DFT results

compound, symmetry, case, functional, result, observed
monoclinic BiTaO4, C2/c, -, r2SCAN meta-GGA, K0 116 GPa, -
ZnGeN2, R-3m, -2.4% biaxial strain in the (0001) plane, DFT (PBE), electron effective mass 0.35 m_e, -
15R-ZnS, R3m, "(11-20) surface, 3.8 Å film", DFT (PBE), surface ionization potential 6.17 eV, ZnS (phase not stated): surface ionisation energy 7.5 eV (photothreshold)
trigonal AlBPSb, P3m1, +0.8% [0001] uniaxial strain, DFT (PBEsol), volume 19.4 Å^3/atom, -
tetragonal Sc2GaC2, I4/mmm, -, AM05, E_f -0.38 eV atom⁻¹, -
beta-Ga2Se3, Cc, -, r2SCAN meta-GGA, electron effective mass 0.20 m_e, -
hexagonal V2Fe3Ni9P7, P-6, anion: P, r2SCAN meta-GGA, hydrolysis reaction energy ΔE for PH3 generation -0.60 eV per H₂O, -
orthorhombic Cs2NiO3, Cmcm, -, G0W0 with the Bethe-Salpeter equation (from r2SCAN), G0W0-BSE energy of the first direct exciton 1.54 eV; lowest singlet exciton binding energy based on G0W0 quasiparticle energies 1.24 eV, -
hexagonal ScRh3Ge2, P6/mmm, -, r2SCAN meta-GGA, volume 16.2 Å^3/atom, -
tetragonal LiSrNbO4, I-4, -, DFT (PBE), density 3.95 g/cm3; formation energy with respect to competing phases 31 meV atom⁻¹; cohesive energy Ec 5.95 eV atom⁻¹, -
beta-InSe, P63/mmc, "sheet, 3 layers", r2SCAN+D3(BJ), cleaving energy 0.26 J m⁻², -
double perovskite Cs2AgInF6, -, -, HSE06 hybrid DFT, E_f -2.50 eV atom⁻¹, -